DFT results

formula	space group	theory	result
TiVO4	I41md	PBEsol+DMFT	electronic heat capacity coefficient γ 42.942 mJ/(mol K²)
Nb$_2$CS MAX phase	-	r2SCAN, harmonic	vibrational entropy at 298 K by r2SCAN 93.2 J/(mol K); highest phonon at Γ without the LO shift by r2SCAN 643 cm⁻¹; most imaginary phonon (negative, or 0 if there is none) by r2SCAN 0 cm⁻¹; lowest optical phonon at Γ (negative if imaginary) by r2SCAN 89 cm⁻¹; mean phonon frequency by r2SCAN 296 cm⁻¹; zero-point energy by r2SCAN 55.0 meV per atom
Zn$_6$Sr	Pnma	r²SCAN	energy above hull 66 meV/atom; cohesive energy 1.70 eV/atom; states at Fermi level 0.27 per eV per atom; unenhanced Sommerfeld coefficient 4.41 mJ/(mol K²); density 6.57 g/cm³
AlZnNiLa	R3m	PBEsol+DMFT	electronic heat capacity coefficient γ 10.360 mJ/(mol K²)